1. Hf2Ni2Sn [#31]: r2SCAN volume 18 Å³/atom
2. Cu3In2Ga [#191]: r2SCAN volume 17 Å³/atom